Simulation summary

With r2SCAN+rVV10 with HSE06 band edges, we obtain for Y(0001)/MoS2 monolayer (remark: this method failed a lab check: a barrier's change between two contacts, against spectra) an electron barrier of 0.536 eV and a hole barrier of 1.54 eV.